Simulation summary

CdZn4Se4S (I-4) / DFT-r2SCAN / energy of formation: -0.85 eV/atom
sodium yttrium orthosilicate (010) surface (Pnma, #62) / the study of adsorption in HSE06 (starting from r2SCAN's structures) / adsorption energy of H by HSE06: 0.90 eV